Formula, System, Functional, Remark, Result
rocksalt BrNa, Schottky defect pair, r²SCAN, -, formation energy with the defects far apart and fully ionised 2.01 eV
SiNO glass (atomic ratio Si:N:O = 36.4:18.2:45.5), "Ge atom occupying a Si site (Ge_Si), site-averaged, EF at the VBM, chemical potentials referenced to elemental Ge and Si", r²SCAN, the same calculation in HSE06 failed its lab check in oxides; a learned potential made the glass, formation energy of the defect with charge +1 3.54 eV; formation energy of the defect with charge 0 3.18 eV; formation energy of the defect with charge -1 6.67 eV; formation energy of the defect with charge -2 9.88 eV
amorphous HfO2, "F on O's site, mean over sites, Fermi level at the valence band's top, against F2 molecules and O2 molecules", HSE06, this method failed its lab check; a learned potential made the glass; the carrier often lies away from the defect, formation energy of the defect with charge 0 1.39 eV
amorphous Si2N2O, "F on O's site, mean over sites, Fermi level at the valence band's top, against F2 molecules and O2 molecules", HSE06, this method failed its lab check in oxides; a learned potential made the glass; the carrier often lies away from the defect, formation energy of the defect with charge -1 4.82 eV
rocksalt BrRb, Schottky defect pair, RPA+ on HSE06's orbitals, -, formation energy with the defects far apart and fully ionised 2.30 eV
amorphous Al2O3, "Zn on Al's site, mean over sites, Fermi level at the valence band's top, against hcp Zn and fcc Al", r²SCAN, the same calculation in HSE06 failed its lab check; a learned potential made the glass, formation energy of the defect with charge 0 5.90 eV; formation energy of the defect with charge -1 6.23 eV
ZrAlO glass (atomic ratio Zr:Al:O = 18.2:18.2:63.6), "Sn atom occupying an Al site (Sn_Al), site average, EF − EV = 0, elemental references: α-Sn, fcc Al", r²SCAN, the same calculation in HSE06 failed its lab check; a learned potential made the glass, formation energy of the defect with charge +1 2.67 eV; formation energy of the defect with charge 0 5.69 eV; formation energy of the defect with charge -1 8.05 eV